| formula | symmetry | case | theory | lowest optical phonon at the zone centre (negative if imaginary) [cm⁻¹] |
|---|---|---|---|---|
| Ta2VN3 | Amm2 | - | SevenNet-0 (machine-learned potential) | 82.91 |
| Mn4TaZr | F-43m, #216 | with the lattice vectors of HfZrMn4 | SevenNet-l3i5 (machine-learned potential) | 107.9 |
| NbSe4Ti | P-3m1, #164 | - | HSE06+D3(BJ) | 41.11 |
| B3InN4 | Cm, #8 | - | DFT-PBEsol | 156.4 |